Computed values

* BaAgTeF (space group P4/nmm): GW (G0W0@r²SCAN) calculated energy band gap 2.82 eV
* Ag<sub>3</sub>OsBr<sub>8</sub> (space group #21): HSE06 hybrid DFT calculated energy band gap 0.00 eV
* Zn<sub>2</sub>OS (space group #122), (101)-oriented surface: r2SCAN meta-GGA surface energy γ 0.86 J/m²
* LaFAt2 (space group R3m): r²SCAN+D3(BJ) average volume per atom 33.0 Å3/atom
* Cs<sub>2</sub>IF (space group #129): r²SCAN shifted to the HSE06 gap + SOC long-wavelength index of refraction 1.67, optical dielectric constant 2.78, refractive index at a wavelength of 589 nm 1.70, Δn (long-wavelength limit) 0.011, birefringence at 589 nm 0.014, V-number 31
* C40 VSi<sub>2</sub>, (10-10)-oriented surface, half a plane of V termination above 2 Si: r2SCAN meta-GGA perpendicular relaxation of the outermost vanadium atoms away from the slab's central plane -0.17 Å
* YPS<sub>4</sub> (space group #2): r²SCAN+rVV10 gravimetric heat capacity at constant volume (298 K) 0.515 kJ/(kg K)
* Ba<sub>4</sub>Pt<sub>2</sub>Cl (space group #166): r²SCAN+rVV10 heat of formation -1.21 eV per atom
* CmHCl2 (space group R3m): r²SCAN+rVV10 calculated energy band gap 3.33 eV
* NbSiAs (space group #129): r2SCAN meta-GGA reflectance (λ = 450 nm) 54 %, reflectance (λ = 550 nm) 48 %, reflectance (λ = 633 nm) 47 %, reflectance (λ = 650 nm) 47 %
* Na2AgSb (space group Cmcm): HSE06 + SOC intrinsic electrical conductivity in the a direction divided by the relaxation time at 600 K 0.00024 ×10¹⁸ per Ω m s, intrinsic electrical conductivity in the a direction divided by the relaxation time at 900 K 0.011 ×10¹⁸ per Ω m s, σ<sub>bb</sub>/τ at zero doping and T = 600 K 0.00022 ×10¹⁸ per Ω m s, σ<sub>bb</sub>/τ at zero doping and T = 900 K 0.014 ×10¹⁸ per Ω m s, undoped electrical conductivity over relaxation time along the c axis at 600 K 0.00044 ×10¹⁸ per Ω m s, undoped electrical conductivity over relaxation time along the c axis at 900 K 0.026 ×10¹⁸ per Ω m s
* ZrZnIn (space group #12): r2SCAN meta-GGA ⟨q<sub>Bader</sub>⟩(Zr) 1.29 e, ⟨q<sub>Bader</sub>⟩(Zn) -0.74 e, ⟨q<sub>Bader</sub>⟩(In) -0.55 e
* Ni<sub>2</sub>PdP (space group #82), (110)-oriented surface, spin-unpolarized: r2SCAN meta-GGA WF 4.79 eV
* LaIrPdAs<sub>2</sub> (space group #129): r2SCAN meta-GGA number of 5d electrons per lanthanum atom in filled states 2.1, La 5d-band center vs. E<sub>F</sub> (occupied states) -2.80 eV, number of 4f electrons per lanthanum atom in filled states 0.2, La 4f-band center vs. E<sub>F</sub> (occupied states) -1.89 eV, number of 5d electrons per iridium atom in filled states 7.9, Ir 5d-band center vs. E<sub>F</sub> (occupied states) -3.33 eV
* FeRh<sub>12</sub>B<sub>6</sub> (space group #204): r2SCAN meta-GGA heat of formation -0.27 eV per atom
* Ti<sub>3</sub>VN<sub>4</sub> (space group #65), (110)-oriented surface, half a plane of Ti termination above 2 N: r2SCAN meta-GGA WF 3.80 eV